{"formula": "MgIr3Al2", "sg": "Cmmm", "xc": "r2SCAN meta-GGA", "electronic density of states N(EF) with SO coupling [per eV per atom]": 0.17, "cohesive energy Ec including the spin-orbit interaction [eV per atom]": 5.54}
{"formula": "α-Al2O3", "sg": "R-3c", "case": "Zn on Al's site", "xc": "HSE06 hybrid DFT", "remark": "further charges may be stable", "(+1/0) thermodynamic transition level above the valence band edge [eV]": 0.58, "(+1/0) thermodynamic transition level below the conduction band edge [eV]": 7.51, "(0/−1) thermodynamic transition level above the valence band edge [eV]": 1.06, "(0/−1) thermodynamic transition level below the conduction band edge [eV]": 7.03}
{"formula": "PuO2(OH)2", "sg": "C2/m", "xc": "r2SCAN+rVV10", "computed Eg^dir [eV]": 1.33}
{"formula": "Ti4MoAu3", "sg": "P4/mmm", "xc": "r2SCAN meta-GGA", "interband part of Im ε(ω) at a photon energy of 3 eV": 12, "interband part of Im ε(ω) at a photon energy of 5 eV": 11}
{"formula": "amorphous Si51Ca49 oxynitride with 26% N", "xc": "r2SCAN+rVV10", "remark": "a learned potential made the glass", "material density [g/cc]": 2.90}
{"formula": "SrAg5(0001) [P6/mmm] deposited on GaAs(110) [F-43m]", "xc": "r2SCAN+rVV10", "shortest distance across the interface [angstrom]": 2.52, "interface dipole potential [eV]": -0.99}
{"formula": "GaAs", "case": "diffusion of the B(Ga)-Vac(Ga) complex, 3- charge state", "xc": "RPA+ on HSE06's orbitals", "remark": "this method missed its lab check", "activation energy for 3D migration [eV]": 2.97}
{"formula": "2H-VS2", "sg": "P63/mmc", "xc": "r2SCAN meta-GGA", "D_calc [g/cc]": 3.42, "ΔE vs. competing phases [meV per atom]": 17, "cohesive energy per atom [eV per atom]": 4.56}